Simulation summary

Q: What does vdW-DF2 give for CaAgO2 in C2/m (remark: doubtful: this method may have relaxed the cell to another structure than the given one)?
A: The highest zone-centre vibration of the computed cell is 435.9 cm⁻¹.

Task: estimate the rVV10 result for AlAsSiSe in P3m1, #156.
Answer: highest zone-centre vibration of the computed cell 476.2 cm⁻¹

Task: estimate the r2SCAN result for B1 VC.
Answer: highest zone-centre vibration of the computed cell 649.5 cm⁻¹, Poisson's ratio (Hill average) 0.209, longitudinal speed of sound in a polycrystal 10.38 km/s, transverse speed of sound in a polycrystal 6.299 km/s and elastic Debye temperature 999.0 K
In the lab, VC (Fm-3m) shows a Poisson's ratio of 0.22 (cubic).

Task: estimate the r2SCAN result for Zn₂BeTe₃ in Cc, #9.
Answer: highest zone-centre vibration of the computed cell 440.6 cm⁻¹